Calculated properties

cubic CaSiO<sub>3</sub> perovskite [Pm-3m] by HSE => unit cell volume 45.49 Å³, number of formula units Z 1, volume per atom 9.099 Å³
SrHfO<sub>3</sub> [Imma] by r²SCAN => conventional cell volume 273.6 Å³, number of atoms in the cell 20
SnSiGe<sub>2</sub> [P3m1] by GFN1-xTB (tight binding) => conventional cell volume 306.1 Å³, number of formula units Z 3
HgCuSe<sub>2</sub> [P3m1] by HSE => unit cell volume 196.3 Å³, number of formula units Z 2, volume per atom 24.54 Å³
KTaO3 [Pm-3m] by GGA-PBE => cell volume 65.44 Å³, number of atoms in the cell 5
HfTiW<sub>2</sub>Si<sub>4</sub> [Pmm2] by r²SCAN => conventional cell volume 124.2 Å³, number of atoms in the cell 8
ZrPtPd<sub>2</sub> [P4/mmm] by PET-OMAD-S (machine-learned potential) => cell volume 62.85 Å³, number of formula units Z 1
Sn<sub>2</sub>SiGeO<sub>8</sub> [Immm] by SevenNet-0 (machine-learned potential) => cell volume V (24 atoms) 256.5 Å³, volume per atom 10.69 Å³